Calculated properties

[PBEsol + SOC] Hf3C2N (Immm): phonon energy at 50% accumulation of the 77 K electrical resistivity = 18 meV
[r2SCAN] YRh2Ge2 (I4/mmm): phonon energy at 50% accumulation of the 77 K electrical resistivity = 14 meV
[r2SCAN] KRh2As2 (I4/mmm): phonon energy at 50% accumulation of the 77 K electrical resistivity = 14 meV
[r2SCAN] Hf2ZrN2 (R-3m): phonon energy at 50% accumulation of the 77 K electrical resistivity = 16 meV
[PBEsol + SOC] La3Mg3Pt2Cu (P-62m): phonon energy at 50% accumulation of the 77 K electrical resistivity = 9.9 meV
[PBEsol + SOC] pyrite-type PdSb2: phonon energy at 50% accumulation of the 77 K electrical resistivity = 10 meV
[r2SCAN] Y2AlSi2 (Immm): phonon energy at 50% accumulation of the 77 K electrical resistivity = 19 meV
[PBEsol + SOC] eta-AuSn4 (Ccce): phonon energy at 50% accumulation of the 77 K electrical resistivity = 6.2 meV
[r2SCAN] BaMg4In8 (I4/mmm): phonon energy at 50% accumulation of the 77 K electrical resistivity = 6.9 meV
[r2SCAN] CuGeAsTe (R3m): phonon energy at 50% accumulation of the 77 K electrical resistivity = 9.1 meV
[PBEsol + SOC] ThGeSe (I4/mmm): phonon energy at 50% accumulation of the 77 K electrical resistivity = 7.9 meV
[PBEsol + SOC] Zr6RuSb2 (P-62m): phonon energy at 50% accumulation of the 77 K electrical resistivity = 11 meV
[r2SCAN] ZrB (R-3m): phonon energy at 50% accumulation of the 77 K electrical resistivity = 23 meV
[r2SCAN] YRhGe (Pnma): phonon energy at 50% accumulation of the 77 K electrical resistivity = 12 meV
[r2SCAN] SrMg2Au (Cmcm): phonon energy at 50% accumulation of the 77 K electrical resistivity = 9.4 meV
[PBEsol + SOC] A15 V3Sb: phonon energy at 50% accumulation of the 77 K electrical resistivity = 17 meV